Compound & Symmetry & Case & Functional & Theoretical shear strength of the (001) planes in the a direction [GPa] & Shear strain corresponding to the ideal shear strength [%] \\
\hline
Ba$_{4}$O$_{12}$TaTi$_{3}$ & P4/mmm, tetragonal & plane: (0 0 1), along: 1 0 0 & r2SCAN meta-GGA & 30.5 & 30 \\